We ran PBEsol+DMFT on tetragonal Y₅NiSe₄ (space group I4/m) ((001) biaxial strain, ε = +1.6%) and found that its long-time d-shell moment in the paramagnet (maximum over sites) is 0.052 Bohr magnetons, its maximum equal-time d-shell moment is 1.033 Bohr magnetons and its effective mass enhancement is 1.021. When monoclinic YAg₂SnCl₈ (space group P2/m) is calculated with r2SCAN+rVV10, the visible light transmittance of a 10 nm film is 95 %, the width of the energy range where the principal components of Re ε differ in sign is 0.53 eV and the absorptive part ε2 of the interband dielectric function averaged from 800 to 2500 nm is 0.96.